{"compound": "Cs2NaAsF6", "space_group": "Fm-3m", "method": "r²SCAN", "energy separation between the two highest valence bands [eV]": 2.43}
{"compound": "barium calcium sulfide (BaCaS2)", "space_group": "R-3m", "system": "(0001) plane strained biaxially by -0.8%", "method": "PET-MAD-S 1.6 (machine-learned potential)", "lowest zone-center optical phonon frequency (negative if imaginary) [cm-1]": 108.8}
{"compound": "Sc3Ni8Pt", "space_group": "R3m", "method": "r²SCAN", "saturation magnetisation μ_0M_s [T]": 0.12, "degree of spin polarisation at the Fermi energy [%]": -38}
{"compound": "Heusler alloy Ru2TiGe", "method": "r²SCAN+SOC", "remark": "The undoped crystal's own electrons and holes change the coefficient by 10 μV/K or more up to 10¹⁹ per cm³ at 300 K, up to 10¹⁹ at 600 K and up to 10²⁰ at 900 K, and the second set's often at heavier doping and lower temperature too. Those values hang on the gap, and on giving electrons and holes the same relaxation time. HSE06 gives these bands a gap of 0.69 eV", "intrinsic carrier conc. (T = 300 K) [per cm³]": 3.5e+18, "intrinsic carrier conc. (T = 600 K) [per cm³]": 2e+19, "intrinsic carrier conc. (T = 900 K) [per cm³]": 5.7e+19}
{"compound": "MgHg5Se2Te4", "space_group": "P3m1", "method": "PBEsol", "remark": "doubtful", "volume per atom [Å^3/atom]": 32.5}
{"compound": "YCuBN", "space_group": "P4/nmm", "method": "r²SCAN", "mean Y Bader volume [Å3]": 12.9, "mean Cu Bader volume [Å3]": 12.2, "mean B Bader volume [Å3]": 7.6, "mean N Bader volume [Å3]": 14.4}
{"compound": "Ta4Au", "space_group": "Fmmm", "method": "PET-OMAD-S (machine-learned potential)", "remark": "without LO-TO splitting", "highest Γ-point phonon frequency [cm-1]": 161}
{"compound": "K2AgUCl8", "space_group": "P2/m", "method": "r²SCAN+U", "electric field gradient (EFG) V_zz at potassium nuclei [×10²¹ V/m²]": 1.48, "quadrupole asymmetry parameter for potassium": 0.31, "magnitude of the K quadrupole coupling constant [MHz]": 2.16, "maximum potassium nuclear quadrupole resonance (NQR) frequency [MHz]": 1.10, "electric field gradient (EFG) V_zz at silver nuclei [×10²¹ V/m²]": -18.2, "quadrupole asymmetry parameter for silver": 0.08}
{"compound": "Au2Al2Se3Te", "space_group": "C2", "system": "at a pressure of 4 GPa", "method": "mTASK", "computed bandgap energy [eV]": 2.18}
{"compound": "Fm-3m Pb(110) on Pna21 ZnSiN2(010)", "method": "r²SCAN+rVV10", "minimum distance across the interface d_min [angstrom]": 2.35, "dipole-induced potential shift at the interface [eV]": -1.05}
{"compound": "InAsS3", "space_group": "Pnma", "method": "r²SCAN+rVV10", "computed bandgap energy [eV]": 1.11}
{"compound": "manganese platinum sulfide (Mn2PtS6)", "space_group": "C2/m", "system": "at T = 600 K", "method": "r²SCAN+rVV10", "50% quantile of the κ_L-weighted phonon frequency distribution [cm-1]": 74, "90% quantile of the κ_L-weighted phonon frequency distribution [cm-1]": 140}
{"compound": "Yb4Ni2C5", "space_group": "Pmm2", "method": "r²SCAN", "ρ [g/cc]": 9.53, "energy relative to the most stable decomposition products [meV atom⁻¹]": 49, "cohesive energy [eV/atom]": 5.34, "Fermi-level density of states [per eV per atom]": 1.41}
{"compound": "Nb2O2F3", "space_group": "C2/c", "method": "r²SCAN", "electric field gradient (EFG) V_zz at niobium nuclei [×10²¹ V/m²]": -4.80, "quadrupole asymmetry parameter for niobium": 0.93, "magnitude of the Nb quadrupole coupling constant [MHz]": 37.1, "maximum niobium nuclear quadrupole resonance (NQR) frequency [MHz]": 5.73, "electric field gradient (EFG) V_zz at oxygen nuclei [×10²¹ V/m²]": 1.43, "quadrupole asymmetry parameter for oxygen": 0.48}
{"compound": "silver aluminum sulfide (AgAlS2)", "space_group": "R-3m", "system": "electron carriers", "method": "HSE06+SOC", "absolute Seebeck coefficient S(T = 600 K) at doping level N = 1e+18 cm⁻³ [μV K⁻¹]": -590, "absolute Seebeck coefficient S(T = 600 K) at doping level N = 1e+19 cm⁻³ [μV K⁻¹]": -392, "absolute Seebeck coefficient S(T = 600 K) at doping level N = 1e+20 cm⁻³ [μV K⁻¹]": -203, "absolute Seebeck coefficient S(T = 600 K) at doping level N = 1e+21 cm⁻³ [μV K⁻¹]": -68}
{"compound": "yttrium cobalt nickel phosphide (Y2CoNi3P4)", "space_group": "P-4m2", "method": "r²SCAN+SOC", "orbital magnetic moment of cobalt with spins along c [Bohr magnetons]": 0.048}
{"compound": "scandium aluminum silicide (ScAlSi)", "space_group": "Cmcm", "method": "r²SCAN", "Wulff shape elongation": 1.1, "flatness of the equilibrium crystal shape": 1.04, "proportion of the equilibrium particle surface occupied by the dominant facet type [%]": 49, "weighted surface energy of the Wulff shape [J m-2]": 1.26, "ΔE_f (5 nm particle) [eV/atom]": -0.434, "sphericity of the Wulff shape": 0.92}
{"compound": "tetradymite-type Sb2SeTe2", "space_group": "R-3m", "system": "(11-20) plane strained biaxially by -2%", "method": "SCAN+rVV10", "elastic strain energy [meV atom⁻¹]": 5.769, "average in-plane stress (tensile positive) [GPa]": -1.524}
{"compound": "La-Ag-Ga compound LaAgGa2", "space_group": "R-3m", "method": "r²SCAN", "lowest zone-center optical phonon frequency (negative if imaginary) [cm-1]": 86.04, "phonon-limited in-plane resistivity ρ_ab at 300 K [uOhm cm]": 23.57, "phonon-limited resistivity along the c axis at 300 K [uOhm cm]": 38.60, "electron-phonon coupling constant λ": 0.420, "electron mean free path λ (300 K) [nm]": 6.728}
{"compound": "C12H16N6O20Zn", "space_group": "P-1", "method": "r²SCAN+rVV10", "Zn 3d orbital occupancy per atom": 10, "Zn 3d-band center vs. VBM (occupied states) [eV]": -3.74, "C 2p orbital occupancy per atom": 2.4, "C 2p-band center vs. VBM (occupied states) [eV]": -5.14, "O 2p orbital occupancy per atom": 4.6, "O 2p-band center vs. VBM (occupied states) [eV]": -3.82}
{"compound": "Si(S1−xSex)2 (x = 0.889)", "space_group": "Ibam", "system": "random solid solution", "method": "r²SCAN+rVV10", "mean nearest-neighbor Si–S bond distance [angstrom]": 2.14, "mean nearest-neighbor Si–Se bond distance [angstrom]": 2.28}
{"compound": "SnGe10Si", "space_group": "Cm", "system": "neutral interstitial Si (Si_i), 36-atom supercell, elemental reference states", "method": "MS-B86bl", "remark": "doubtful: it includes the strain energy of another functional's geometry", "formation enthalpy [eV]": 3.05}
{"compound": "CsCl-type NiGa", "method": "r²SCAN", "C11 [GPa]": 202, "C12 [GPa]": 166, "C44 [GPa]": 97.0}
{"compound": "lanthanum phosphide (LaP2)", "space_group": "P2_1/c", "method": "r²SCAN", "DOS effective mass m_d* of the conduction band [m0]": 0.69, "effective conduction band density of states (300 K) [per cm³]": 1.4e+19, "energy separation between the two lowest conduction bands [eV]": 0.00, "effective mass of holes [m0]": 0.51, "hole DOS mass m_dh [m0]": 0.67, "N_v at 300 K [per cm³]": 1.4e+19}
{"compound": "Li5CuO2Te", "space_group": "P4/mmm", "method": "PBEsol", "remark": "without LO-TO splitting", "highest Γ-point phonon frequency [cm-1]": 645}
{"compound": "Hf-Pd-Sn compound HfPd9Sn2", "space_group": "P4/mmm", "method": "r²SCAN", "DOS(E_F) (with SOC) [per eV per atom]": 0.18}
{"compound": "Ta-Ni-Al compound Ta2NiAl", "space_group": "P4mm", "method": "r²SCAN", "heat of formation [eV/atom]": -0.30}
{"compound": "C4H12O10Sr", "space_group": "P-1", "method": "r²SCAN+SOC", "VB spin splitting [meV]": 0.00, "VB spin-splitting coefficient α [eV Å]": 0.00, "magnitude of the conduction-band spin splitting [meV]": 0.00, "linear spin-splitting coefficient of the conduction band [eV Å]": 0.00}
{"compound": "platinum tin germanide (Pt3Sn2Ge2)", "space_group": "C2/m", "method": "r²SCAN", "DOS(E_F) (with SOC) [per eV per atom]": 0.32}
{"compound": "Hf2N2Se", "space_group": "P63/mmc", "method": "r²SCAN", "wavenumber of the most intense infrared band [cm-1]": 506, "integrated intensity of the strongest infrared absorption band [km/mol]": 4500, "total infrared intensity [km/mol]": 7064, "ω_LO,max [cm-1]": 665}
{"compound": "Ni-In compound Ni3In4", "space_group": "C2/m", "method": "r²SCAN", "electronic DOS at the Fermi energy [per eV per atom]": 0.48}
{"compound": "Mn-Ni-Ir-Al compound Mn4NiIrAl2", "space_group": "P-4m2", "method": "r²SCAN", "computed band gap in the presence of spin-orbit coupling [eV]": 0.00}